First-principles data

Formula	Space group	Functional	Log moment slope with log volume	Hydrostatic bulk modulus [GPa]
Ca$_2$MnPd$_7$P$_3$	I-4m2	r2SCAN	0.09	128
Sr$_2$ZnScO$_5$	Cmc2$_1$	r2SCAN	0.23	110
Y2FeCoGe2C	Cm, No. 8	r2SCAN	2.49	107
Ni$_2$Pd$_3$Pt	C2/m	r2SCAN	0.34	188